| formula | symmetry | method | result |
|---|---|---|---|
| V2Cr2C3 | Cmcm | r2SCAN | unit cell volume (Z = 4) 262.6 Å³; volume per atom 9.380 Å³ |
| Hg2Be2AuAlTe6 | C2, monoclinic | r²SCAN+rVV10 | cell volume 679.9 Å³; number of formula units Z 2; volume per atom 28.33 Å³ |
| KLiZnS2 | I-4m2 | r2SCAN | unit cell volume 204.8 Å³; number of atoms in the cell 10 |
| AlB2-type WB2 | P6/mmm, hexagonal | PBEsol | unit-cell volume 26.02 Å³; number of formula units Z 1 |
| SnGeS3 | P21/c, monoclinic | rev-vdW-DF2 | volume of the unit cell (20 atoms) 488.2 Å³ |
| NiAgCu2Al6 | Cm, monoclinic | PET-OMat-S (machine-learned potential) | unit cell volume (20 atoms) 305.8 Å³ |
| Cr2ZnGe | P63/mmc | r2SCAN | unit cell volume 125.3 Å³; number of formula units Z 2 |
| KRh2P2 | I4/mmm, tetragonal | vdW-DF3-opt2 | unit cell volume 195.3 Å³; number of formula units Z 2 |